{"compound": "TiTa₂W₈ intermetallic", "space_group": "C2/m", "method": "PBEsol", "cell volume (Z = 2) [Å³]": 350.3, "volume per atom [Å³]": 15.92}
{"compound": "Sc₄Sn₂CN", "space_group": "P-3m1", "method": "r2SCAN", "cell volume (8 atoms) [Å³]": 140.6}
{"compound": "BaSiF6", "space_group": "R-3m", "method": "PET-MAD-S 1.6 (machine-learned potential)", "cell volume (hexagonal axes, Z = 3) [Å³]": 314.3}
{"compound": "Ge₃SnSi₂N₈", "space_group": "Pm", "method": "PBEsol", "cell volume [Å³]": 172.0, "number of formula units Z": 1}
{"compound": "scandium vanadium oxide Sc₃VO₆", "space_group": "R3", "method": "HSE06", "cell volume (hexagonal axes) [Å³]": 337.0, "number of formula units Z": 3, "volume per atom [Å³]": 11.23}
{"compound": "copper arsenide Cu₃As", "space_group": "P6₃cm", "method": "r2SCAN", "cell volume [Å³]": 319.9, "number of atoms in the cell": 24, "volume per atom [Å³]": 13.33}
{"compound": "GaAl₂As₂Sb", "space_group": "I-4m2", "method": "PBE", "cell volume (Z = 2) [Å³]": 309.7, "volume per atom [Å³]": 25.81}
{"compound": "RuNiAl₂ intermetallic", "space_group": "Cmmm", "method": "PBEsol", "cell volume [Å³]": 199.6, "number of formula units Z": 4}
{"compound": "body-centered tetragonal NbO₂", "space_group": "I4₁/a", "method": "PBEsol", "cell volume [Å³]": 1113, "number of atoms in the cell": 96}
{"compound": "Sr2Si5N8", "space_group": "Pmn21", "method": "HSE06", "cell volume [Å³]": 362.4, "number of formula units Z": 2}
{"compound": "tantalum osmium silicide TaOsSi", "space_group": "Ima2", "method": "PBE", "cell volume (Z = 12) [Å³]": 537.8}
{"compound": "TaNiAl₂ intermetallic", "space_group": "I4/mmm", "method": "PBEsol", "cell volume [Å³]": 115.7, "number of atoms in the cell": 8, "volume per atom [Å³]": 14.47}
{"compound": "GaB₃N₄", "space_group": "C2/m", "method": "rev-vdW-DF2", "cell volume [Å³]": 321.3, "number of formula units Z": 4}
{"compound": "WCoBe intermetallic", "space_group": "Imma", "method": "r2SCAN", "cell volume [Å³]": 135.0, "number of atoms in the cell": 12, "volume per atom [Å³]": 11.25}
{"compound": "Sc2InGaN4", "space_group": "Cmmm", "method": "LDA", "cell volume [Å³]": 174.9, "number of formula units Z": 2}
{"compound": "scandium gallium nitride ScGaN₂", "space_group": "P-4m2", "method": "LDA", "cell volume [Å³]": 50.25, "number of formula units Z": 1}
{"compound": "WMoRh2", "space_group": "P4/mmm", "method": "PBEsol", "cell volume [Å³]": 57.45, "number of formula units Z": 1}
{"compound": "Mg₅In₆ intermetallic", "space_group": "P-1", "method": "r2SCAN", "cell volume (11 atoms) [Å³]": 263.3, "volume per atom [Å³]": 23.94}
{"compound": "BaMg₂Sn₂ intermetallic", "space_group": "P4/nmm", "method": "PBE", "cell volume (Z = 2) [Å³]": 296.6}
{"compound": "Lu2ZnTiO6", "space_group": "R-3", "method": "r2SCAN", "cell volume (hexagonal axes, 30 atoms) [Å³]": 347.5}
{"compound": "Ta7Fe6", "space_group": "R-3m", "method": "EAM (force field)", "cell volume (hexagonal axes) [Å³]": 563.5, "number of atoms in the cell": 39, "volume per atom [Å³]": 14.45}
{"compound": "cesium scandium chloride CsScCl₃", "space_group": "P6₃/mmc", "method": "r2SCAN+U", "cell volume [Å³]": 289.7, "number of atoms in the cell": 10, "volume per atom [Å³]": 28.97}
{"compound": "Mg₃Al₃Si₂TaO₁₄", "space_group": "P321", "method": "r2SCAN-L", "cell volume (23 atoms) [Å³]": 243.3}
{"compound": "Al₆AsP₅", "space_group": "Cm", "method": "GFN1-xTB (tight binding)", "cell volume (Z = 2) [Å³]": 514.5}